[rev-vdW-DF2] dimolybdenum trisulfide (Mo2S3) (#42): unit cell volume = 390.4 Å³, number of formula units Z = 4
[GFN1-xTB (tight binding)] Ge3Si (#115): unit cell volume = 94.88 Å³, number of formula units Z = 1
[HSE06+D3] Sc4Se3S3 (C2/m): conventional cell volume = 460.8 Å³, number of atoms in the cell = 20
[DFT-r2SCAN] ScW2 (Fd-3m): volume of the conventional unit cell (Z = 8) = 441.4 Å³
[PET-OMat-S (machine-learned potential)] Ca2BeN2 (#139): cell volume V (Z = 2) = 146.9 Å³
[r2SCANh] Zr4WMo7O32 (#1): volume of the conventional unit cell = 570.7 Å³, number of formula units Z = 1
[SCAN+rVV10] PtPdSi4 (#166): unit cell volume (hexagonal axes, 18 atoms) = 281.2 Å³
[DFT-r2SCAN] Ba3LaAu4 (#123): cell volume V = 243.4 Å³, number of atoms in the cell = 8, volume per atom = 30.43 Å³
[PET-OMat-S (machine-learned potential)] aurostibite (gold diantimonide): volume of the conventional unit cell = 309.5 Å³, number of formula units Z = 4
[r2SCAN+rVV10] KNa2CuO2 (#107): volume of the unit cell = 197.9 Å³, number of atoms in the cell = 12, volume per atom = 16.49 Å³
[DFT-r2SCAN] Ba4Fe4O9 (#69): unit-cell volume = 1040 Å³, number of formula units Z = 4
[DFT-r2SCAN] Fe3Cu (#139): cell volume V = 95.16 Å³, number of atoms in the cell = 8
[DFT-r2SCAN] Tl2Sr2TiNb2O10 (#37): cell volume V (Z = 4) = 979.2 Å³, volume per atom = 14.40 Å³
[DFT-PBEsol] La2Ni2Au (#65): volume of the unit cell = 205.7 Å³, number of formula units Z = 2
[r2SCAN+rVV10] Sc4Sb3S (Cmmm): volume of the conventional unit cell = 372.0 Å³, number of atoms in the cell = 16, volume per atom = 23.25 Å³
[DFT-r2SCAN] MgZnTe2 (Pmc21): unit-cell volume = 249.5 Å³, number of formula units Z = 2